| Formula | Space group | Theory | Result |
|---|---|---|---|
| NbMoGa6 | P4/mmm | PBEsol | unit cell volume 120.9 Å³; number of atoms in the cell 8 |
| BaCa2PSb | P4mm | SevenNet-l3i5 (machine-learned potential) | unit cell volume 197.3 Å³; number of atoms in the cell 5 |
| Ni3PdPt4Bi8 | P-3m1 | r2SCAN | conventional cell volume 346.1 Å³; number of formula units Z 1 |
| Na<sub>3</sub>Ca<sub>3</sub>IO<sub>8</sub> | R-3m | r2SCAN | unit cell volume (hexagonal axes) 647.6 Å³; number of atoms in the cell 45; volume per atom 14.39 Å³ |
| K<sub>2</sub>SrCdCl<sub>6</sub> | Fm-3m | r2SCAN | unit cell volume (Z = 4) 1264 Å³ |
| Ti<sub>2</sub>NiPd<sub>5</sub> | I4/mmm | PBEsol | unit cell volume 223.8 Å³; number of atoms in the cell 16 |
| Mg<sub>2</sub>Zn<sub>4</sub>S<sub>2</sub>TeSe<sub>3</sub> | C2 | LDA | cell volume V 556.1 Å³; number of atoms in the cell 24; volume per atom 23.17 Å³ |
| ScIn2YN4 | C2/m | r2SCAN | conventional cell volume (16 atoms) 205.8 Å³; volume per atom 12.86 Å³ |